Simulation summary

Compound & Symmetry & Method & Result \\
\hline
InAgPtRh & #216 & r2SCAN & cell volume V (16 atoms) 261.1 Å³; volume per atom 16.32 Å³ \\
cubic BAs & F-43m & RPBE & cell volume V 113.4 Å³; number of atoms in the cell 8; volume per atom 14.18 Å³ \\